{"formula": "TiW3Co8", "sg": "P-4m2", "xc": "EAM (force field)", "unit cell volume (Z = 1) [Å³]": 154.8, "volume per atom [Å³]": 12.90}
{"formula": "SrAuP", "sg": "I-4m2", "xc": "HSE06", "unit cell volume [Å³]": 280.2, "number of atoms in the cell": 12}
{"formula": "TcMn3Po4", "sg": "Pban", "xc": "r2SCAN+rVV10", "unit cell volume [Å³]": 473.1, "number of atoms in the cell": 16}
{"formula": "Rb5Gd2Sc3O10", "sg": "P2/c", "xc": "r2SCAN+rVV10", "unit cell volume [Å³]": 625.6, "number of atoms in the cell": 40, "volume per atom [Å³]": 15.64}
{"formula": "Cs2RbTa3O6(BO3)2", "sg": "Cm", "xc": "PBE0", "unit cell volume [Å³]": 549.2, "number of atoms in the cell": 40}
{"formula": "RbNaCu6S4", "sg": "P-1", "xc": "r²SCAN", "unit cell volume (24 atoms) [Å³]": 421.0}
{"formula": "Zn2STe", "sg": "P3m1", "xc": "revPBE+U", "unit cell volume (4 atoms) [Å³]": 98.91, "volume per atom [Å³]": 24.73}
{"formula": "vacancy-ordered double perovskite Rb2WCl6", "sg": "Fm-3m", "xc": "r²SCAN", "unit cell volume [Å³]": 986.0, "number of atoms in the cell": 36}
{"formula": "CrN", "sg": "P6_3/mmc", "xc": "r²SCAN", "unit cell volume [Å³]": 35.36, "number of atoms in the cell": 4}
{"formula": "In3PAs2", "sg": "P-3m1", "xc": "GFN1-xTB (tight binding)", "unit cell volume (Z = 1) [Å³]": 117.0, "volume per atom [Å³]": 19.50}
{"formula": "Ba3Bi2", "sg": "P-3m1", "xc": "PBEsol", "unit cell volume [Å³]": 223.4, "number of atoms in the cell": 5}
{"formula": "MnTaTe4", "sg": "P-3m1", "xc": "r2SCAN+rVV10", "unit cell volume (6 atoms) [Å³]": 163.9, "volume per atom [Å³]": 27.32}
{"formula": "Ag2Ta2Se5S", "sg": "Cm", "xc": "PBEsol", "unit cell volume [Å³]": 403.3, "number of formula units Z": 2}
{"formula": "Ti4C2SnPb", "sg": "P2/m", "xc": "MS0", "unit cell volume (Z = 1) [Å³]": 122.5, "volume per atom [Å³]": 15.31}
{"formula": "Cd4SSe2Te", "sg": "Amm2", "xc": "MACE-MPA-0 (machine-learned potential)", "unit cell volume [Å³]": 492.9, "number of formula units Z": 2, "volume per atom [Å³]": 30.81}
{"formula": "In4GeTe3", "sg": "I4/mmm", "xc": "MACE-MPA-0 (machine-learned potential)", "unit cell volume (16 atoms) [Å³]": 470.4}